compound, space group, system, functional, remark, result
ZnGe7As2, "I-4m2, #119", temperature: 300, "Boltzmann equation in PET-MAD, on a structure that the potential relaxed and DFT didn't", without scattering by electrons, "isotropic average of the lattice thermal conductivity κ_l at room temperature from MLP-based BTE calculations 27.03 W/m-K; phonon thermal conductivity in the direction of highest conductivity at room temperature from Boltzmann transport calculations with an ML potential 30.36 W/m-K; lowest directional lattice thermal conductivity at room temperature from the Boltzmann transport equation with a machine-learning interatomic potential 20.38 W/m-K; ratio of largest to smallest principal lattice thermal conductivity at room temperature from the phonon Boltzmann equation with a machine-learnt potential 1.49; κ_L,avg (300 K, isotopically pure, BTE, MLIP) 29.01 W/m-K; BTE-calculated a-axis lattice thermal conductivity κ_L at room temperature using a machine learning potential (MLP) 30.36 W/m-K"
Pb2SnO4 (lead-tin yellow type I), "Pbam, #55", temperature: 300, "Boltzmann equation in PET-MAD, on a structure that the potential relaxed and DFT didn't", -, "isotropic average of the lattice thermal conductivity κ_l at room temperature from MLP-based BTE calculations 2.35 W/m-K; phonon thermal conductivity in the direction of highest conductivity at room temperature from Boltzmann transport calculations with an ML potential 2.80 W/m-K; lowest directional lattice thermal conductivity at room temperature from the Boltzmann transport equation with a machine-learning interatomic potential 2.07 W/m-K; ratio of largest to smallest principal lattice thermal conductivity at room temperature from the phonon Boltzmann equation with a machine-learnt potential 1.35; κ_L,avg (300 K, isotopically pure, BTE, MLIP) 2.37 W/m-K; mode-averaged relative phonon linewidth ⟨Γ/ω⟩ (MLFF + BTE, 300 K) 2.92 %"
YSi3O, P-3m1, temperature: 300, "Boltzmann equation in PET-MAD, on a structure that the potential relaxed and DFT didn't", -, "isotropic average of the lattice thermal conductivity κ_l at room temperature from MLP-based BTE calculations 20.09 W/m-K; phonon thermal conductivity in the direction of highest conductivity at room temperature from Boltzmann transport calculations with an ML potential 25.92 W/m-K; lowest directional lattice thermal conductivity at room temperature from the Boltzmann transport equation with a machine-learning interatomic potential 8.42 W/m-K; ratio of largest to smallest principal lattice thermal conductivity at room temperature from the phonon Boltzmann equation with a machine-learnt potential 3.08; κ_L,avg (300 K, isotopically pure, BTE, MLIP) 20.50 W/m-K; mode-averaged relative phonon linewidth ⟨Γ/ω⟩ (MLFF + BTE, 300 K) 0.76 %"